With r2SCAN meta-GGA, we obtain for intermetallic WPd₂Au (space group P4/mmm) an electronic density of states at the Fermi level N(EF) of 0.48 per eV per atom.
Calculations on Ba8RhPt2In (space group P2/m) with r2SCAN meta-GGA yield an electronic density of states at the Fermi level N(EF) of 0.62 per eV per atom.
With r2SCAN meta-GGA, we obtain for SrRhPdSn2 (space group P4/nmm) an electronic density of states at the Fermi level N(EF) of 0.39 per eV per atom.
With r2SCAN meta-GGA, we obtain for intermetallic La₂Pd₆Ga (space group R3̄m) an electronic density of states at the Fermi level N(EF) of 0.35 per eV per atom.
With r2SCAN meta-GGA, we obtain for intermetallic TaCo₉Al₂ (space group P4/mmm) an electronic density of states at the Fermi level N(EF) of 0.59 per eV per atom.
With r2SCAN meta-GGA, we obtain for intermetallic K₂CdTl₃ (space group Cm) an electronic density of states at the Fermi level N(EF) of 0.36 per eV per atom.
Calculations on Zr₄NiSi (zirconium nickel silicide) (space group I422) with r2SCAN meta-GGA yield an electronic density of states at the Fermi level N(EF) of 0.98 per eV per atom.
Calculations on Rh₂SnGe (rhodium tin germanide) (space group P2₁/c) with r2SCAN meta-GGA yield an electronic density of states at the Fermi level N(EF) of 0.43 per eV per atom.